{"compound": "Ga₃AlN₄", "space_group": "Cm, monoclinic", "system": "nitrogen self-interstitial (Nᵢ), optimal growth conditions for forming the defect", "method": "r²SCAN with HSE06 band edges", "energy of formation for net charge +3 with the electron chemical potential at the VBM [eV]": 3.43, "energy of formation for net charge +2 with the electron chemical potential at the VBM [eV]": 3.38, "energy of formation for net charge +1 with the electron chemical potential at the VBM [eV]": 3.73, "energy of formation for net charge 0 with the electron chemical potential at the VBM [eV]": 5.83, "energy of formation for net charge -1 with the electron chemical potential at the VBM [eV]": 8.55}
{"compound": "KSi2P3", "space_group": "C2/c", "system": "Ge on P's site, site 8f at 0.13 0.19 0.32, in the growth that favours it most", "method": "r²SCAN with HSE06 band edges", "energy of formation for net charge +1 with the electron chemical potential at the VBM [eV]": 0.79, "energy of formation for net charge 0 with the electron chemical potential at the VBM [eV]": 1.18, "energy of formation for net charge -1 with the electron chemical potential at the VBM [eV]": 2.16}
{"compound": "CsNbB₂O₆", "space_group": "Pmn2₁, orthorhombic", "system": "vacancy on the boron sublattice (V(B)), optimal growth conditions for forming the defect", "method": "r²SCAN with HSE06 band edges", "energy of formation for net charge +3 with the electron chemical potential at the VBM [eV]": -0.19, "energy of formation for net charge +2 with the electron chemical potential at the VBM [eV]": 0.74, "energy of formation for net charge +1 with the electron chemical potential at the VBM [eV]": 1.92, "energy of formation for net charge 0 with the electron chemical potential at the VBM [eV]": 4.20, "energy of formation for net charge -1 with the electron chemical potential at the VBM [eV]": 5.96, "energy of formation for net charge -2 with the electron chemical potential at the VBM [eV]": 9.46}
{"compound": "Sr2Si2Se5", "space_group": "P21/c", "system": "As on Se's site, site 4e at 0.09 0.08 0.94, in the growth that favours it most", "method": "r²SCAN+rVV10 with HSE06 band edges", "energy of formation for net charge +1 with the electron chemical potential at the VBM [eV]": 0.13, "energy of formation for net charge 0 with the electron chemical potential at the VBM [eV]": 1.05, "energy of formation for net charge -1 with the electron chemical potential at the VBM [eV]": 1.99}
{"compound": "galena (lead(II) sulfide)", "system": "ruthenium at an interstitial site (Ruᵢ), optimal growth conditions for forming the defect", "method": "r²SCAN+rVV10 with HSE06 band edges", "remark": "further charges may be stable", "energy of formation for net charge +4 with the electron chemical potential at the VBM [eV]": 2.35, "energy of formation for net charge +3 with the electron chemical potential at the VBM [eV]": 2.14, "energy of formation for net charge +2 with the electron chemical potential at the VBM [eV]": 2.38, "energy of formation for net charge +1 with the electron chemical potential at the VBM [eV]": 2.83}
{"compound": "lithium cesium sulfate", "space_group": "Pnma, orthorhombic", "system": "potassium on the cesium site (K(Cs)), optimal growth conditions for forming the defect", "method": "r²SCAN with HSE06 band edges", "remark": "The perfect crystal gains by a distortion that a defect or a carrier set off in another calculation, so it is probably unstable at 0 K, and these numbers are for the undistorted form", "energy of formation for net charge 0 with the electron chemical potential at the VBM [eV]": 0.34, "energy of formation for net charge -1 with the electron chemical potential at the VBM [eV]": 7.57}
{"compound": "monoclinic lanthanum tantalate", "system": "vacancy on the tantalum sublattice (V(Ta)), optimal growth conditions for forming the defect", "method": "r²SCAN with HSE06 band edges", "remark": "further charges may be stable", "energy of formation for net charge +2 with the electron chemical potential at the VBM [eV]": 3.35, "energy of formation for net charge +1 with the electron chemical potential at the VBM [eV]": 5.17, "energy of formation for net charge 0 with the electron chemical potential at the VBM [eV]": 6.20, "energy of formation for net charge -1 with the electron chemical potential at the VBM [eV]": 7.93, "energy of formation for net charge -2 with the electron chemical potential at the VBM [eV]": 10.15, "energy of formation for net charge -3 with the electron chemical potential at the VBM [eV]": 12.16}
{"compound": "bixbyite indium(III) oxide", "system": "ruthenium on the indium site (Ru(In)), at (0, 0, 0) on Wyckoff site 8a, growth optimized to form this defect", "method": "r²SCAN with HSE06 band edges", "remark": "further charges may be stable", "energy of formation for net charge +3 with the electron chemical potential at the VBM [eV]": -2.82, "energy of formation for net charge +2 with the electron chemical potential at the VBM [eV]": -3.52, "energy of formation for net charge +1 with the electron chemical potential at the VBM [eV]": -1.87}